DFT results

trigonal Ru$_4$Rh$_3$ (P$\bar{3}$m1) was studied in r2SCAN, where its atomic volume equals 13.6 Å3/atom.